Simulation summary

In₂TiO₅ (indium titanate) (Cmcm, no. 63) by r2SCAN meta-GGA → modulus of the titanium nuclear quadrupole coupling e²Qq/h 22.0 MHz, highest NQR transition frequency for Ti 4.63 MHz
SrZrN₂ (P4/nmm, no. 129) by r2SCAN meta-GGA → modulus of the zirconium nuclear quadrupole coupling e²Qq/h 5.97 MHz, highest NQR transition frequency for Zr 1.79 MHz
La₄RuGe (C2/c, no. 15) by r2SCAN meta-GGA → modulus of the germanium nuclear quadrupole coupling e²Qq/h 31.8 MHz, highest NQR transition frequency for Ge 5.23 MHz
CaIn₂Sb₂ (P6₃/mmc, no. 194) by r2SCAN+rVV10 → modulus of the indium nuclear quadrupole coupling e²Qq/h 165 MHz, highest NQR transition frequency for In 27.5 MHz, main component V_zz of the EFG tensor at Sb -8.01 ×10²¹ V/m², EFG asymmetry parameter η at the Sb site 0.00, modulus of the antimony nuclear quadrupole coupling e²Qq/h 105 MHz, highest NQR transition frequency for Sb 31.6 MHz